We ran DFT-r2SCAN on Rb2Na3Br5 (C2/m) and found that its atomic volume is 32.7 Å3/atom.